Q: What does r2SCAN+rVV10 give for Zn2LaCa2Ge2 (space group #166)?
A: The quadrupole coupling size (La) is 14.8 MHz, the highest NQR line (La) is 3.18 MHz, the field gradient Vzz (Zn) is 4.94 ×10²¹ V/m², the field gradient's asymmetry (Zn) is 0.00, the quadrupole coupling size (Zn) is 14.6 MHz and the highest NQR line (Zn) is 4.37 MHz.